DFT results

Compound; Space group; Functional; Result
cubic GeO6Pb2Si; Fm-3m; vdW-DF3-opt2; "unit cell volume 436.9 Å³; number of atoms in the cell 40"
Hf8Hg3B4Bi5; P-6m2; r2SCAN+rVV10; "volume of the conventional unit cell 430.2 Å³; number of formula units Z 1"
VCrIr3Mn3; P-6m2; DFT (PBEsol); "cell volume 98.11 Å³; number of formula units Z 1"
ScMnGe; P4/nmm; r2SCAN meta-GGA; unit cell volume (Z = 2) 104.7 Å³